Simulation summary

When cubic NbC (+1.6% biaxial strain in the (111) plane) is calculated with PET-OMat-S (machine-learned potential), the lowest zone-centre optic mode frequency (negative when imaginary) is 466.5 1/cm.